With r2SCAN, we obtain for Cs4Mo5O15(P2O7) in C2221 an enthalpy of formation of -2.30 eV per atom.
Calculations on orthorhombic Ag9 Al2 Ca3 in Immm, orthorhombic with r2SCAN yield a small-sphere absorption in water over the 400–700 nm range of 26 μm²/μm³ and a small-sphere absorption in water over the 700–1350 nm range of 3.0 μm²/μm³.
With r2SCAN with HSE06 band edges, we obtain for N on S's site in wurtzite-stannite Cu2CdGeS4 in Pmn21 (site 2a at 0 0.7 0.35, in the growth that favours it most) (remark: further charges may be stable) a formation energy (E$_F$ = E$_g$/2) of 2.43 eV.
Calculations on tetragonal Li3 Mo1 O4 in I$\bar{4}$2m, tetragonal (temperature: 300) with Boltzmann equation in r2SCAN yield a mean relative phonon linewidth at 300 K (BTE, r2SCAN) of 8.08 %.
With r2SCAN+U+rVV10, we obtain for cubic Fr2 I6 Mo1 Na1 in Fm$\bar{3}$m, cubic a highest-frequency Mo NQR line of 0.0017 MHz, an electric field gradient (EFG) V$_{zz}$ at iodine nuclei of 38.8 ×10²¹ V/m², an asymmetry parameter of the electric field gradient at I of 0.00, a size of the I NMR quadrupolar coupling C$_Q$ of 645 MHz and a highest-frequency I NQR line of 194 MHz.
Calculations on monoclinic C$_6$H$_4$N$_3$NaO$_3$S in P2$_1$/c, monoclinic with HSE06 yield a calculated direct band gap of 4.34 eV and a calculated band gap including spin-orbit coupling of 4.34 eV.
With r2SCAN+U, we obtain for olivine-type LiNiPO$_4$ a ΔE to next VB (same spin) of 0.00 eV.
Calculations on CuAu3In in Pmmn with r2SCAN yield a closest Cu–Au contact distance of 2.60 Å and a closest Au–In contact distance of 2.79 Å.
Calculations on the Ti$_3$O(0001) [P$\bar{3}$1c]/La$_2$O$_3$(0001) [P$\bar{3}$m1] interface with r2SCAN+rVV10 yield a minimum atom–atom distance between film and substrate of 2.03 Å and an interface dipole potential of 2.60 eV.
With r2SCAN with spin–orbit coupling, we obtain for free carriers (electrons) in tetragonal Bi2 Cu2 O2 Se1 Te1 in P4mm, tetragonal (remark: The undoped crystal's own electrons and holes change the coefficient by 10 μV/K or more up to 10¹⁹ per cm³ at 300 K, up to 10²⁰ at 600 K and up to 10²⁰ at 900 K, and the second set's often at heavier doping and lower temperature too. Those values, of which some even have their sign reversed, hang on the gap, and on giving electrons and holes the same relaxation time. r2SCAN can close a real gap. HSE06 gives these bands a gap of 0.24 eV) a peak τ-scaled power factor σS²/τ at 900 K under the constraint abs(S) ≥ 100 μV K⁻¹ of 50 ×10¹⁰ W/(m K² s).
Calculations on CrTi2Te4 in C2/m with HSE06 yield a calculated single-spin-channel band gap of 0.85 eV.
Calculations on orthorhombic Al1 As1 B3 P3 in Amm2, orthorhombic (4.5 GPa) with HSE06 yield a lowest ω$_{opt}$(Γ) (< 0 if imaginary) of 58.90 cm⁻¹.
With r2SCAN, we obtain for rhombohedral Mo1 Ti3 V1 in R3m, rhombohedral a density of 5.96 g/cm^3, a decomposition energy (negative if stable) of 8 meV/atom, a cohesive energy E$_c$ of 4.92 eV per atom and a total DOS at the Fermi energy of 1.13 per eV per atom.
Calculations on O vacancy in Ca5(BO3)3F in Cm (site 4b at 0.43 0.23 0.24) with r2SCAN with HSE06 band edges (remark: further charges may be stable) yield a transition level ε(1+/2+) measured from the VBM of 2.94 eV, a transition level ε(1+/2+) measured down from the CBM of 3.10 eV, a transition level ε(0/1+) measured from the VBM of 3.47 eV and a transition level ε(0/1+) measured down from the CBM of 2.58 eV.
With r2SCAN shifted to the HSE06 gap, we obtain for tetragonal Cd1 F6 Tl2 Zn1 in P4/mmm, tetragonal a direct absorption onset at α = 1 μm⁻¹ of 5.19 eV, a calculated E$_{onset}$ − E$_g$ of 0.10 eV, a direct absorption onset at α = 10 μm⁻¹ of 5.50 eV, an optical absorption coefficient for vertical transitions at a wavelength of 589 nm of 0.00 per μm and an ideal solar cell efficiency for a 0.5 μm thick absorber with direct absorption only of 0.0 %.
With r2SCAN+rVV10, we obtain for trigonal Mg1 Sb2 Sn2 in P$\bar{3}$m1, trigonal a cell volume per atom of 28.6 A^3/atom.
With HSE06, we obtain for K2NaGaI4 in P2/m an enthalpy of formation of -1.30 eV per atom.
Calculations on the RhSi(100) [P2$_1$3]/HfGeO$_4$(001) [I4$_1$/a] interface with r2SCAN+rVV10 (remark: this method failed a lab check: work of separation) yield a work of separation W$_{sep}$ of 1.16 J/m^2.
With r2SCAN shifted to the HSE06 gap, we obtain for orthorhombic Al5 N3 O3 in Pmm2, orthorhombic a direct absorption onset at α = 1 μm⁻¹ of 5.74 eV, a calculated E$_{onset}$ − E$_g$ of 0.70 eV, a direct absorption onset at α = 10 μm⁻¹ of 6.53 eV, an optical absorption coefficient for vertical transitions at a wavelength of 589 nm of 0.00 per μm and an ideal solar cell efficiency for a 0.5 μm thick absorber with direct absorption only of 0.0 %.
With r2SCAN, we obtain for a-Ta$_{0.36}$Si$_{0.14}$N$_{0.5}$ (remark: a learned potential made the glass) a specific heat capacity in the harmonic approximation at 500 K of 0.289 J/(g K) and a specific heat capacity in the harmonic approximation at 600 K of 0.299 J/(g K).
Calculations on monoclinic Co2 Cu1 V1 Zr2 in P2$_1$/m, monoclinic with r2SCAN yield an enthalpy of formation of -0.15 eV per atom.
With r2SCAN+U, we obtain for TaNbV2O6 in R3 an upper limit of the phonon spectrum of 681 cm⁻¹, a highest zone-centre LO frequency of 681 cm⁻¹, a DOS-weighted average phonon frequency ω$_{av}$ of 349 cm⁻¹, a Debye temperature from the mean lattice vibrational frequency of 670 K, a largest gap in the vibrational density of states (VDOS) of 40 cm⁻¹ and a vibrational energy at 0 K of 65.0 meV/atom.
With r2SCAN, we obtain for monoclinic O5 Ta2 in Cm, monoclinic (remark: signs depend on the cell's orientation) a Pockels coefficient r$_{33}$ of -1.82 pm/V, a Pockels coefficient r$_{11}$ of -1.69 pm/V, a Pockels coefficient r$_{51}$ of -1.45 pm/V, a Pockels coefficient r$_{62}$ of 1.17 pm/V, a Pockels coefficient r$_{13}$ of -0.99 pm/V and a Pockels coefficient r$_{21}$ of -0.92 pm/V.
Calculations on rhombohedral Ni1 Si4 Ti1 in R$\bar{3}$m, rhombohedral with PET-OMAD-S (machine-learned potential) yield a cell volume per atom of 14.4 A^3/atom.
Calculations on rhombohedral Ga1 In2 La1 O6 in R$\bar{3}$, rhombohedral with r2SCAN yield an effective mass of electrons of 0.37 m0.
Calculations on a defect pair of C replacing Al and Ti replacing Al in sapphire (Al$_2$O$_3$) with r2SCAN (remark: C_Al–Ti_Al(0) has rearranged away from the named sites) yield a transition level ε(0/2+) measured from the VBM of 3.19 eV.
With r2SCAN+DMFT at 600 K with a fixed double counting, we obtain for hexagonal C2 Ca2 Cr1 N2 Zr1 in P6$_3$/mmc, hexagonal (double counting: fixed, bands: r2scan, kelvin: 600) a share of the density of states projected onto magnetic ions at the poorer gap edge in dynamical mean-field theory (0 if there is no gap or a wide band sets it) of 0.00 %.
Calculations on tetragonal Ba1 Pd1 Pt1 Sb2 in I4/mmm, tetragonal with PBEsol with spin–orbit coupling yield a SC gap of 0.099 meV, a London magnetic penetration depth of 78 nm, a ξ of 670 nm, a phonon-enhanced Sommerfeld coefficient of 6.9 mJ/(K² mol of formula units), a D(E$_F$) including both spins of 0.39 per eV per atom and a plasma frequency of 3.1 eV.
Calculations on tetragonal Au1 Fe1 Pd2 in P4/mmm, tetragonal with r2SCAN yield an avg. Bader charge (Fe) of 0.87 e, an avg. Bader charge (Pd) of -0.22 e and an avg. Bader charge (Au) of -0.43 e.
With r2SCAN, we obtain for ZrRu4Sn3 in I4/mmm a PDOS(E$_F$) of zirconium 4d orbitals per eV per atom of Zr of 0.11, a PDOS(E$_F$) of ruthenium 4d orbitals per eV per atom of Ru of 0.35, a PDOS(E$_F$) of tin 5s orbitals per eV per atom of Sn of 0.033 and a PDOS(E$_F$) of tin 5p orbitals per eV per atom of Sn of 0.050.
Calculations on tetragonal Br4 Cs1 Ge1 K1 in I4mm, tetragonal with r2SCAN+rVV10 yield a conduction-band density-of-states effective mass of 0.93 m0, a 300 K effective density of conduction-band states N$_C$ of 2.2e+19 cm^-3, a gap to the next-higher conduction band of 0.00 eV, a m$_h$ of 0.17 m0, a valence band DOS mass of 0.64 m0 and an effective density of states for holes at T = 300 K of 1.3e+19 cm^-3.
With evGW0@r2SCAN, we obtain for tetragonal Na2 Rb2 S1 Se1 in P4mm, tetragonal a calculated E$_g$^dir of 3.268 eV.